Simulation summary

When VOBrCl [C2] is calculated with r2SCAN+U+rVV10, the hole effective mass along the b axis is 3.6 mₑ, the valence-band hole effective mass at an angle of 3° to a is 7.0 mₑ and the hole effective mass mh* at 3° from the (001) normal is 19 mₑ. We ran r2SCAN+U on NaCaMn2(HPO4)2(PO4) [C2/c] and found that its hole effective mass along the b axis is 1.6 mₑ and its effective mass of holes in the c direction is 6.6 mₑ. We ran r²SCAN on NaRaScSi2O7 [P21/m] and found that its hole effective mass along the b axis is 2.1 mₑ, its valence-band hole effective mass at an angle of 19° to a is 2.6 mₑ and its hole effective mass mh* at 19° from the (001) normal is 4.3 mₑ. We ran r2SCAN+rVV10 on K2MnGeTe4 [I-42m] and found that its hole effective mass mh* in the (001) plane is 1.4 mₑ and its effective mass of holes in the c direction is 1.3 mₑ. When Rb3LiNp3S8 [R-3m] is calculated with r2SCAN+rVV10, the hole effective mass mh* in the (001) plane is 6.3 mₑ and the effective mass of holes in the c direction is 19 mₑ. We ran r2SCAN+rVV10 on C18H18AuN6NaO2S6 [P-1] and found that its hole effective mass mh* at 2° to the [011] axis is 0.55 mₑ, its hole effective mass mh* at 11° to the [11−1] axis is 19 mₑ and its hole effective mass mh* at 25° to the [101] axis is 21 mₑ. We ran r²SCAN on AcMgTcO6 [P312] and found that its hole effective mass mh* in the (001) plane is 4.3 mₑ and its effective mass of holes in the c direction is 1.8 mₑ. When CeYO2Se [Cm] is calculated with r²SCAN, the effective mass of holes in the c direction is 27 mₑ. We ran r2SCAN+U on SrV2O(PO4)2 [Pnma] and found that its hole effective mass along the b axis is 1.9 mₑ and its effective mass of holes in the c direction is 5.7 mₑ. When CsUBS4 [P21/m] is calculated with r²SCAN, the hole effective mass along the b axis is 4.7 mₑ and the valence-band hole effective mass at an angle of 15° to a is 29 mₑ. When SrCr10O15 [Cmce] is calculated with r2SCAN+U, the hole effective mass along a is 10 mₑ, the hole effective mass along the b axis is 21 mₑ and the effective mass of holes in the c direction is 24 mₑ. We ran r²SCAN on CsLa(SeO3)2 [C2/c] and found that its valence-band hole effective mass at an angle of 6° to a is 1.9 mₑ, its hole effective mass along the b axis is 7.6 mₑ and its hole effective mass mh* at 6° from the (001) normal is 24 mₑ.